r2SCAN gives Ca2Pd3O5 (P42/nmc) a volume of 12.1 Å³ per atom.